{"compound": "Hf₃Mo₂Si₄(031)", "space_group": "P2₁2₁2₁", "method": "r2SCAN", "work function [eV]": 4.25}
{"compound": "Fe3Co", "space_group": "I4/mmm", "system": "(101) surface, ending in half a plane of Fe over Fe, Fe and Co", "method": "r2SCAN", "work function [eV]": 4.06}
{"compound": "B11 TiAg(101)", "system": "13.5 Å thick", "method": "r2SCAN", "work function [eV]": 4.10}
{"compound": "ScTiIrNi(110)", "space_group": "F-43m", "system": "6.6 Å thick", "method": "rMS-RPBEl", "work function [eV]": 3.78}
{"compound": "Zr₄N₃(100)", "space_group": "I4/mmm", "system": "terminated by Zr₄N₃ over Zr₄N₃", "method": "r2SCAN", "work function [eV]": 2.70}
{"compound": "CrMnIrSi", "system": "(110) film, about 8 Å thick, with V for the outermost Cr", "method": "PBEsol", "remark": "doubtful", "work function [eV]": 4.71}
{"compound": "MoNi₄(110)", "space_group": "I4/m", "system": "terminated by Ni over Ni and Mo", "method": "r2SCAN", "work function [eV]": 4.54}
{"compound": "Hf8C4N", "space_group": "R-3m", "system": "(01-12) surface, ending in Hf4C2N over Hf4C2", "method": "r2SCAN", "work function [eV]": 3.51}